First-principles data

We ran r²SCAN+rVV10 on MnInAlTe₄ [I4̄] and found that its electron density of states mass is 0.49 m_e, its effective density of conduction states at 300 K is 8.7e+18 per cm³, its distance to the next conduction band of its spin is 0.48 eV, its hole mass is 1.6 m_e, its hole density of states mass is 2.2 m_e and its effective density of valence states at 300 K is 8.2e+19 per cm³.
When YMg₂Ag₃ [P4/mmm] is calculated with r2SCAN meta-GGA, the states at the Fermi level is 0.42 per eV per atom.
When amorphous Al-Si-O-N (cation ratio Al:Si = 58:42, N/(N+O) = 0.5) is calculated with r²SCAN+rVV10 (remark: a learned potential made the glass), the harmonic heat capacity (100 K) is 0.198 J/(g K), the harmonic heat capacity (150 K) is 0.362 J/(g K), the harmonic heat capacity (200 K) is 0.511 J/(g K), the harmonic heat capacity (250 K) is 0.638 J/(g K), the harmonic heat capacity (300 K) is 0.742 J/(g K) and the harmonic heat capacity (400 K) is 0.892 J/(g K).
We ran r²SCAN+rVV10 on RbMo3Te3 [P63/m] and found that its volume is 27.6 Å³/atom.